DFT results

Cl6 Cs1 Mo1 Na1 (P312, #149), +2.4% biaxial strain parallel to (0001), zero out-of-plane strain by DFT-r2SCAN => average distance from each atom to its closest neighbor 2.576 Å, minimum first-shell distance around Na 2.847 Å, longest Na bond length in the first coordination shell 2.847 Å